Calculated properties

r2SCAN+rVV10 predicts that CuTe$_{3}$ (#229) has a volume of the conventional unit cell of 210.7 Å³ and a number of formula units Z of 2.
r2SCAN+rVV10 gives C$_{17}$H$_{19}$NO$_{3}$ (#4) a volume of the conventional unit cell of 697.6 Å³ and a number of atoms in the cell of 80.
DFT (r2SCAN) gives scandium phosphide (#225) a volume of the conventional unit cell of 150.9 Å³ and a number of formula units Z of 4.
hybrid DFT (HSE06) predicts that gallium vanadate (#63) has a volume of the conventional unit cell (24 atoms) of 276.5 Å³.